| Formula | Symmetry | Theory | Remark | Net moment [μB/atom] |
|---|---|---|---|---|
| VZr₂N₃ | I4/mmm | DFT (PBEsol) | not the ground state | 0.2 |
| Cs₂AgRhCl₆ | Fm-3m | DFT (PBE) | - | 0.0 |
| AlB2-type CrB₂ | - | r2SCAN meta-GGA | - | 0.0 |
| Ba3SrTa2O9 | P-3m1 | HSE06 hybrid DFT | - | 0.0 |
| Nb₂Pd₂In | P4/mbm | r2SCAN meta-GGA | - | 0.0 |
| CdCl2-type NiI₂ | - | r2SCAN+rVV10 | - | 0.0 |
| MnNbBr₆ | C2 | r2SCAN+U+rVV10 | the magnetic order is undecided | 0.0 |
| Co₅Ni | P-3m1 | r2SCAN meta-GGA | - | 1.7 |